DFT results

[PBEsol] RbK2NbO4 [I-42m]: unit cell volume (Z = 2) = 349.7 Å³